[DFT-PBEsol] Ti3AlC2 (P63/mmc): unit cell volume (Z = 2) = 149.2 Å³, volume per atom = 12.44 Å³
[DFT-PBEsol] Au6 Ni1 Ta1 (P4/mmm): unit cell volume (Z = 1) = 132.2 Å³
[DFT-PBEsol] Cs2 F6 Pd1 (Fm-3m): unit cell volume = 714.7 Å³, number of atoms in the cell = 36
[Stillinger-Weber (force field)] S2 Se1 Zn3 (P3m1): unit cell volume (12 atoms) = 250.5 Å³
[DFT-PBE] NaOH (P212121): unit cell volume (Z = 4) = 141.0 Å³, volume per atom = 11.75 Å³
[WC] SnTi2O6 (C2): unit cell volume = 301.1 Å³, number of formula units Z = 2, volume per atom = 16.73 Å³
[DFT-r2SCAN] Cu1 La2 Rb1 Se3 Te1 (Cmcm): unit cell volume = 1003 Å³, number of atoms in the cell = 32
[MACE-MPA-0 (machine-learned potential)] B2 In1 Sb4 Sc1 (I-42m) (remark: doubtful: it relaxed to a cell whose proportions differ from the given one's by over 8%): unit cell volume = 400.1 Å³, number of atoms in the cell = 16
[DFT-PBEsol] Cr3Si (Pm-3n): unit cell volume (Z = 2) = 89.04 Å³
[DFT-r2SCAN] Sc3Co2Al9 (Immm): unit cell volume (28 atoms) = 455.3 Å³, volume per atom = 16.26 Å³
[r2SCAN+rVV10] Cd4 Li1 Lu1 Mg2 Te8 (P-3m1): unit cell volume = 521.6 Å³, number of atoms in the cell = 16
[DFT-PBE] ordered CeAlGe0.5Si0.5 (Imm2): unit cell volume (12 atoms) = 263.7 Å³, volume per atom = 21.98 Å³
[DFT-PBEsol] ordered LiMg0.5Zn0.5As (P-4m2): unit cell volume = 109.2 Å³, number of atoms in the cell = 6
[r2SCAN+D3(BJ)] C7 Cl5 N1 (Pc): unit cell volume = 472.0 Å³, number of formula units Z = 2
[DFT-r2SCAN] B8 C8 Nb5 Ta6 V3 (Cm): unit cell volume = 622.8 Å³, number of atoms in the cell = 60, volume per atom = 10.38 Å³
[r2SCAN-L] As1 Cd1 Pd5 (P4/mmm): unit cell volume (7 atoms) = 115.8 Å³
[MACE-MPA-0 (machine-learned potential)] As2 Rh1 (P21/c): unit cell volume = 215.3 Å³, number of atoms in the cell = 12
[DFT-r2SCAN] ordered W4Cd0.5Zn0.5 (C2/m): unit cell volume = 649.2 Å³, number of atoms in the cell = 40
[HSE06+D3] Br1 Ga1 Se1 (Pnnm): unit cell volume (12 atoms) = 320.4 Å³
[rigid-ion Morse (force field)] Ge1 Mg4 O8 Si1 (P3m1): unit cell volume = 155.3 Å³, number of formula units Z = 1
[r2SCAN+rVV10] Ba1 Ca1 O8 Sn3 (Cm): unit cell volume = 386.2 Å³, number of atoms in the cell = 26
[DFT-PBEsol] Al2 Mg1 O6 Sn1 (R3): unit cell volume (hexagonal axes, Z = 3) = 293.0 Å³
[OFR2] Ge1 Nb1 Ni1 (P4/nmm): unit cell volume (Z = 2) = 84.53 Å³
[r2SCAN+rVV10] C15H9BrN2O3S (P-1): unit cell volume = 682.0 Å³, number of formula units Z = 2